Computed values

Ir<sub>2</sub>Te<sub>5</sub> in Pnnm by r2SCAN+rVV10 => total spin moment 0.00 μB per formula unit